First-principles data

Calculations on SrCuAsF in P4/nmm with DFT-PBEsol yield a unit-cell volume (Z = 2) of 141.0 Å³ and a volume per atom of 17.62 Å³.
With DFT-r2SCAN, we obtain for the Ir-Pt compound Ir8Pt in C2/m, monoclinic a unit-cell volume (Z = 2) of 257.7 Å³ and a volume per atom of 14.32 Å³.
With PET-OMAD-S (machine-learned potential), we obtain for K2 Pb1 S1 Se1 in P21/m, monoclinic a unit-cell volume of 355.8 Å³ and a number of atoms in the cell of 10.
Calculations on the Mg-In compound Mg3In in P63/mmc, hexagonal with DFT-r2SCAN yield a unit-cell volume (8 atoms) of 176.6 Å³.
Calculations on NaAgPtF6 in P312 with rev-vdW-DF2 yield a unit-cell volume (Z = 1) of 137.5 Å³.
With DFT-r2SCAN, we obtain for the Zr-Ti compound ZrTi3 in P6/mmm, hexagonal a unit-cell volume (12 atoms) of 228.1 Å³ and a volume per atom of 19.01 Å³.
With r2SCAN+rVV10, we obtain for Cs5SnAs2P in P21/c a unit-cell volume of 1386 Å³, a number of formula units Z of 4 and a volume per atom of 38.51 Å³.
Calculations on the W-Ag compound WAg in Cmmm, orthorhombic with AM05 yield a unit-cell volume (Z = 2) of 64.62 Å³ and a volume per atom of 16.15 Å³.
Calculations on the mercury tin arsenide HgSnAs in C2, monoclinic with DFT-PBEsol yield a unit-cell volume (12 atoms) of 313.6 Å³.
With PET-MAD-S 1.6 (machine-learned potential), we obtain for the calcium arsenide Ca2As in I4/mmm, tetragonal a unit-cell volume (Z = 4) of 324.7 Å³ and a volume per atom of 27.06 Å³.
With PET-OMAD-S (machine-learned potential), we obtain for the Hf-Mo-Ru compound Hf3MoRu2 in P4/mmm, tetragonal a unit-cell volume (6 atoms) of 101.4 Å³.
With revPBE, we obtain for rocksalt ZrN in Fm-3m, cubic a unit-cell volume (Z = 4) of 97.85 Å³.
With DFT-r2SCAN, we obtain for the zirconium germanide ZrGe2 in Cmcm, orthorhombic a unit-cell volume (Z = 4) of 219.0 Å³.
With BEEF-vdW, we obtain for Ga1 In1 Mg1 O6 Si1 in R3, rhombohedral a unit-cell volume (hexagonal axes, 30 atoms) of 308.2 Å³.
With SOGGA, we obtain for Al2S3 in Imm2 a unit-cell volume (Z = 2) of 209.6 Å³.
Calculations on the lanthanum gold germanide LaAuGe in P63/mmc, hexagonal with DFT-r2SCAN yield a unit-cell volume of 144.1 Å³ and a number of formula units Z of 2.
Calculations on the indium antimonide InSb3 in Amm2, orthorhombic with r2SCAN+rVV10 yield a unit-cell volume (8 atoms) of 236.0 Å³.
With DFT-r2SCAN, we obtain for O6 Se1 Sr2 Zn1 in Pca21, orthorhombic a unit-cell volume (40 atoms) of 607.6 Å³.
With r2SCAN+U, we obtain for Li2CuW2O8 in P-1 a unit-cell volume (Z = 1) of 139.0 Å³ and a volume per atom of 10.69 Å³.
Calculations on GeC4 in R3m with PET-OMat-S (machine-learned potential) yield a unit-cell volume (hexagonal axes) of 245.9 Å³ and a number of formula units Z of 6.
Calculations on the barium strontium calcium oxide Ba2Sr3CaO6 in C2/m, monoclinic with DFT-PBEsol yield a unit-cell volume (24 atoms) of 420.9 Å³ and a volume per atom of 17.54 Å³.
Calculations on BaSrPt2Ga2Sn4 in Amm2 with PET-OMat-S (machine-learned potential) yield a unit-cell volume of 508.5 Å³ and a number of atoms in the cell of 20.
With DFT-PBEsol, we obtain for L12 Pd3Au in Pm-3m a unit-cell volume (4 atoms) of 60.51 Å³ and a volume per atom of 15.13 Å³.
With vdW-DF-cx, we obtain for the chromium arsenide CrAs in Pnma, orthorhombic a unit-cell volume (Z = 4) of 118.2 Å³.